orthorhombic perovskite NaMgH3
functional: r2SCAN+rVV10
mass per unit volume: 1.54 g/cm³
energy above the convex hull of competing phases: -21 meV/atom
atomization energy per atom: 2.30 eV/atom

La2FeVO6 (lanthanum iron vanadium oxide) (P-1)
functional: r2SCAN+U
mass per unit volume: 6.54 g/cm³
energy above the convex hull of competing phases: 24 meV/atom

MnFe5O8 (C2/m)
functional: r2SCAN+U
mass per unit volume: 5.05 g/cm³
energy above the convex hull of competing phases: 14 meV/atom

Y-Cu-Al compound Y2Cu9Al8 (R-3m)
functional: r2SCAN
mass per unit volume: 5.73 g/cm³
atomization energy per atom: 4.17 eV/atom
total DOS at the Fermi energy: 0.38 per eV per atom

Tl2Cu3GaSe4 (thallium copper gallium selenide) (P4_2/mcm)
functional: r2SCAN
mass per unit volume: 7.39 g/cm³
energy above the convex hull of competing phases: 43 meV/atom
atomization energy per atom: 3.27 eV/atom

C2H5O3Br (P1), no spin
functional: r2SCAN+D4
mass per unit volume: 2.14 g/cm³

Cs7Co2O6(O2)2 (Fmmm)
functional: r2SCAN+U
mass per unit volume: 4.53 g/cm³

CuHgSBr (Pmma)
functional: r2SCAN+D4
mass per unit volume: 6.60 g/cm³
energy above the convex hull of competing phases: 26 meV/atom
experiment: CuHgSBr (orthorhombic): density 6.6 g/cm³ (298 K, calculated from X-ray cell)

Cs4Cu2Cd5Se8 (cesium copper cadmium selenide) (P-42m)
functional: r2SCAN+rVV10
mass per unit volume: 5.61 g/cm³
atomization energy per atom: 2.99 eV/atom

ScVCO2 (P2_1/m)
functional: r2SCAN+rVV10
mass per unit volume: 4.42 g/cm³
atomization energy per atom: 6.54 eV/atom

NiAlO3 (nickel aluminum oxide) (R3)
functional: r2SCAN+rVV10
mass per unit volume: 5.10 g/cm³
energy above the convex hull of competing phases: 13 meV/atom
atomization energy per atom: 5.67 eV/atom

HCN (Imm2)
functional: optB86b-vdW
mass per unit volume: 1.15 g/cm³
energy above the convex hull of competing phases: 488 meV/atom

Na2H(BH4) (Pc)
functional: r2SCAN
mass per unit volume: 1.07 g/cm³
atomization energy per atom: 2.83 eV/atom

CuReO4 (copper rhenium oxide) (P2/c)
functional: r2SCAN
mass per unit volume: 7.97 g/cm³
energy above the convex hull of competing phases: -6 meV/atom
atomization energy per atom: 5.24 eV/atom
experiment: CuReO4 (phase not stated): density 5.7 g/cm³

Li-Rh-Pt-Al compound LiRhPtAl (F-43m)
functional: PBEsol
mass per unit volume: 10.83 g/cm³
total DOS at the Fermi energy: 0.27 per eV per atom

CsAsO2 (P212121)
functional: r2SCAN+rVV10
mass per unit volume: 4.30 g/cm³
energy above the convex hull of competing phases: 7 meV/atom
atomization energy per atom: 4.05 eV/atom